DFT results

Mg5NiMnO8 (Immm); r2SCAN+rVV10; density: 4.18 g/cm^3; E_hull (compound itself excluded from the hull): 4 meV/atom; cohesive energy: 5.31 eV/atom